monoclinic YScO₄ [No. 8], under 6 GPa | DFT-LDA | V/N 11 Å3/atom
monoclinic CsAg₂IBr₂ [No. 11] | r²SCAN+rVV10 | energy above the hull (EAH) 0.0 meV per atom | cohesive energy Ec 2.85 eV atom⁻¹ | ρ_calc 5.25 g/cc | formation energy with SOC -0.919 eV atom⁻¹
V5RuSi2 [P-4m2] | r2SCAN meta-GGA | temperature coefficient of resistivity at 300 K 0.41 % per K | electrical resistivity at 77 K 3.4 uOhm cm | resistivity of a 8 nm nanowire along the most favorable of the three axes at 300 K 59 uOhm cm | current-weighted electron mean free path at 300 K 3.5 nm | Drude momentum relaxation time at 300 K 11 fs | electronic part of the thermal conductivity at 300 K derived from the electrical resistivity via the W–F law 15 W m⁻¹ K⁻¹
tetragonal ScZr₄TiPb₄ [No. 83] | HISS+SOC | DOS near EF (about ±0.2 eV) 0.590 states/eV per atom